Calculated properties

We ran PBEsol on Sc<sub>2</sub>ON (space group #141) and found that its conventional cell volume is 174.7 Å³ and its number of formula units Z is 4.
When PaInBi<sub>2</sub> (space group #123) is calculated with r2SCAN+rVV10, the unit cell volume is 108.4 Å³ and the number of formula units Z is 1.